Computed values

Calculations on free holes in KSrAsO₄·8H₂O (I4₁md) with HSE06 with spin–orbit coupling (remark: The holes are so heavy that they may hop rather than move in bands, which the calculation assumes) yield a (PF/τ)_max (300 K) of 2.9 ×10¹⁰ W/(m K² s), a (PF/τ)_max (600 K) of 2.5 ×10¹⁰ W/(m K² s) and a (PF/τ)_max (900 K) of 1.9 ×10¹⁰ W/(m K² s).

Calculations on Cu₁₂Zn₃Ge (P4/mmm) with r2SCAN yield a Vzz(Ge) of 0.90 ×10²¹ V/m², a Ge-site field-gradient asymmetry parameter of 0.00, an absolute value of the nuclear quadrupole coupling constant of germanium of 4.27 MHz and a frequency of the uppermost Ge NQR line of 0.712 MHz.

With r2SCAN, we obtain for Ti₂NbSi (Cmcm) a mean imaginary dielectric constant ε₂ due to interband transitions at wavelengths of 800 to 2500 nm of 42.

With r2SCAN, we obtain for In₇Ga₂Bi₂ (C2/m) a Bader partial charge averaged over In sites of 0.05 e, a Bader partial charge averaged over Ga sites of -0.06 e and a Bader partial charge averaged over Bi sites of -0.12 e.

With r2SCAN shifted to the HSE06 gap with spin–orbit coupling, we obtain for Sr2TeAt2 (P-3m1) a n∞ of 2.17, an electronic part of the relative permittivity (εel) of 4.73, a real refractive index (589 nm) of 2.32, a double refraction at long wavelengths of 0.004, a birefringence (λ = 589 nm) of 0.005 and an Abbe no. of 10.

With r2SCAN with HSE06 band edges, we obtain for copper incorporated on the beryllium sublattice (CuBe) in beta-BeO (growth conditions giving the lowest defect formation energy) (remark: further charges may be stable) a defect formation energy ΔHD,q (q = +1, EF = EV) of 0.45 eV, a defect formation energy ΔHD,q (q = 0, EF = EV) of 2.06 eV, a defect formation energy ΔHD,q (q = -1, EF = EV) of 6.20 eV and a defect formation energy ΔHD,q (q = -3, EF = EV) of 23.04 eV.

Calculations on ordered In₀.₅Ga₀.₅N (Pmc2₁) with r2SCAN yield a mean coefficient of linear thermal expansion at 1000 K of 6.0 ppm/°C and a mean coefficient of linear thermal expansion at 1300 K of 6.2 ppm/°C.

Calculations on C₁₆H₁₂O₂ (P2₁) with r2SCAN+rVV10 shifted to the HSE06 gap yield a n∞ of 1.81, an electronic part of the relative permittivity (εel) of 3.26, a real refractive index (589 nm) of 1.86, a double refraction at long wavelengths of 0.188, a birefringence (λ = 589 nm) of 0.219 and an Abbe no. of 19.